Simulation summary

At the r2SCAN+rVV10 shifted to the HSE06 gap level, C13H14N2O3S [P-1] shows a refractive index at long wavelengths of 1.83, an electronic permittivity of 3.36, a refractive index at 589 nm of 1.90, a birefringence at long wavelengths of 0.275, a birefringence at 589 nm of 0.354 and a Abbe number of 14. At the HSE06+BSE level, KZnCoH6 [P312] shows an energy of the lowest bright exciton of 2.771 eV. According to r2SCAN+U, W2Fe2O9 [Cmc21] has a bulk modulus of 38 GPa. At the r2SCAN+D3(BJ) level, the (110) surface of Y5Cu4Ga [P4/mmm] (9.7 Å film) (remark: doubtful: it includes the strain energy of another functional's geometry) shows a surface energy of 1.4 J/m2. At the r²SCAN level, Hg3NaFr4F12 [Im-3m] shows a volume of 19 Å³/atom. At the r2SCAN + SOC level, VCuK2Se4 [Fddd] (remark: The undoped crystal's own electrons and holes change the coefficient by 10 μV/K or more up to 10¹⁸ per cm³ at 900 K, and the second set's often at heavier doping and lower temperature too. Those values hang on the gap, and on giving electrons and holes the same relaxation time. r2SCAN usually makes a gap too narrow) shows a undoped Seebeck coefficient with scattering by density of states (600 K) of 436 μV/K and a undoped Seebeck coefficient with scattering by density of states (900 K) of 350 μV/K. At the r2SCAN shifted to the HSE06 gap level, lanthanum disilicate [P21/c] shows a refractive index at long wavelengths of 1.75, an electronic permittivity of 3.06, a refractive index at 589 nm of 1.77, a birefringence at long wavelengths of 0.058, a birefringence at 589 nm of 0.061 and a Abbe number of 56. As measured, La2Si2O7 (phase not stated) has a refractive index of 1.752 (at 589 nm, least principal value). According to r2SCAN+rVV10 with HSE06 band edges, Pbca PdS2(001) on Pa-3 RuS2(100) has a valence offset (film less substrate) of 1.01 eV and a conduction offset (film less substrate) of 0.162 eV. According to r²SCAN, Y2Pt4InGe3 [P-4m2] has a permittivity at 633 nm (ε1) of -1.7 and a permittivity at 633 nm (ε2) of 14. According to r²SCAN, SmPmNa2S4 [P2/m] has a mean electron mass of 0.56 m_e. According to r2SCAN+rVV10, Fm-3m CoSi2(110) on F-43m SiGe(110), fit 2 (remark: this method failed a lab check: work of separation) has a work of separation of 2.52 J/m². According to r²SCAN, Mn6YGe6 [P6/mmm] has a bulk modulus of 132 GPa. At the r²SCAN level, Ag2Mg4La [Cmmm] shows a states at the Fermi level of 0.56 per eV per atom. At the HSE06 level, MnP4O11 [P21/c] shows a sizes of the largest moments within atomic spheres (Mn) of 4.29 μB. At the r²SCAN level, Na3UV2S6 [C2/m] shows a sizes of spin moments (with spin-orbit coupling, U) of 1.62 μB, a sizes of spin moments (with spin-orbit coupling, V) of 2.23 μB and a net spin moment (with spin-orbit coupling) of 6.91 μB per formula unit. According to r²SCAN, Ir3MnTi4 [I4/mmm] has a resistivity times mean free path along worst axis of 15.5 ×10⁻¹⁶ Ω m².